Calculated properties

Cs2CdThO4 (#10)
functional: r2SCAN
energy above the hull (EAH): 70 meV/atom
cohesive energy: 4.74 eV per atom
density: 7.16 g/cm3
formation enthalpy with spin-orbit coupling: -2.275 eV per atom

SrAlRuO6 (P312)
functional: r2SCAN
antiferromagnetic ordering temperature: 33 K
molecular-field ordering temperature: 46 K
paramagnetic Curie–Weiss temperature: 4.2 K
bandwidth of spin-wave excitations: 30 meV
largest spin-wave velocity: 8.8 km s⁻¹
minimum spin-wave velocity: 6.0 km s⁻¹

CrTe2I (#12), two-dimensional crystal, 2 ML
functional: HISS
computed band gap: 1.27 eV

Ti4Mo3Ga (#47)
functional: r2SCAN
electric field gradient V_zz at Ga: 3.58 ×10²¹ V/m²
asymmetry parameter η of the Ga EFG tensor: 0.28
absolute value of eQV_zz/h at the gallium nucleus: 14.8 MHz
max. NQR freq. (Ga): 7.49 MHz

Y2Ni3RhGa4 (#115)
functional: r2SCAN
formation energy from the elements: -0.68 eV per atom

Na2Co(HPO3)2 (#19)
functional: r2SCAN+U
number of electrons in occupied 2p states per O atom: 5.1
VBM-referenced center of mass of the occupied O 2p partial DOS: -3.21 eV

BaCuZn2F8 (#2)
functional: r2SCAN+U
mean Ba Bader volume: 25.1 Å^3
mean Cu Bader volume: 9.2 Å^3
mean Zn Bader volume: 10.3 Å^3
mean F Bader volume: 14.6 Å^3

CsKCu2I4 (#23)
functional: r2SCAN+rVV10 shifted to the HSE06 gap
long-wavelength refractive index: 1.89
electronic part of the relative permittivity (ε_el): 3.58
real part of the complex refractive index at 589 nm: 1.96
birefringence in the long-wavelength limit: 0.024
optical birefringence at 589 nm: 0.010
Abbe number: 17

In2Ga2Se3Te (#8)
functional: optB86b-vdW
remark: doubtful: it includes the strain energy of another functional's geometry
formation energy from the elements: -0.44 eV per atom

cubic Rb2PbCl6(110)/cubic GaSb(110) heterojunction
functional: r2SCAN+rVV10 with HSE06 band edges
ΔE_v (Rb2PbCl6 relative to GaSb): -2.55 eV
ΔE_c (Rb2PbCl6 relative to GaSb): -0.88 eV

BaLaPdS3 (#63)
functional: r2SCAN+rVV10
400–700 nm absorption cross section per volume of a sphere in water in the small-particle limit: 3.6 μm²/μm³
700–1350 nm absorption cross section per volume of a sphere in water in the small-particle limit: 8.8 μm²/μm³

magnesium silicide (Mg2Si) (#225), substitutional chlorine on the silicon site (Cl_Si), 1/16 substitution
functional: vdW-DF
remark: doubtful: it includes the strain energy of another functional's geometry
substitution energy: -0.40 eV

Ti3V3Si2B (P-62m)
functional: r2SCAN
bulk modulus K: 164 GPa

La8PtSn2 (#12)
functional: r2SCAN
unscreened Drude ħω_p: 2.15 eV
smallest eigenvalue of the unscreened plasma frequency tensor: 1.82 eV
energy of the lowest plasmon mode: 11.42 eV
LSPR quality factor −ε′/ε″ (λ = 633 nm): 0.23
percentage of solar radiation absorbed by an opaque slab: 40 %
light transmittance τ_v of a 10 nm layer: 26 %

cubic ZnSe(110) with a h-YInO3(11-20) overlayer
functional: r2SCAN+rVV10
separation work: 0.777 J/m2
minimum interfacial distance: 1.96 Å
interface dipole Δ: -0.899 eV

Y4Hf3ZrPb4 (C2/m), on the lattice of Y4Hf3ZrSb4
functional: PBEsol
computed band gap: 0.00 eV

Nb6PtAg (#200)
functional: r2SCAN
remark: metallic, and in good metals electrons carry most of the heat
Pugh's ratio B/G: 2.50
compressional wave velocity: 5.43 km s⁻¹
transverse elastic wave velocity v_t: 2.77 km s⁻¹
average sound speed v_avg: 3.11 km s⁻¹
θ_D: 356 K
minimum lattice thermal conductivity κ_min: 0.90 W/m-K

barium zinc orthosilicate (BaZnSiO4) (#173)
functional: HSE06
computed direct gap E_g^dir: 5.56 eV
computed electronic band gap E_g with SOC included: 5.51 eV

half-Heusler VNiSb, double counting: fixed, kelvin: 600
functional: r2SCAN+DMFT at 600 K with a fixed double counting
magnetic-ion share of the DMFT DOS at the gap edge where that share is smaller (0 if gapless or if a wide band sets the gap): 0.00 %

TiNbSnC (P-3m1)
functional: r2SCAN
density of states within about 0.2 eV of the Fermi energy: 0.456 states/eV per atom

tantalum disulfide (TaS2) (#194), layer: kind 1 of 2
functional: r2SCAN+rVV10
bulk layer spacing d: 5.99 Å
min. interlayer contact length: 3.50 Å

K4H3F (#139)
functional: r2SCAN
V/N: 21.4 A^3/atom

barium copper sulfur fluoride (BaCuSF), (100)-oriented slab, slab thickness of about 8 Å
functional: HSE06
E_vac − E_CBM: 1.39 eV

MnHPO3 (P21/c)
functional: r2SCAN+U
energy offset ΔE to the next same-spin valence band: 0.05 eV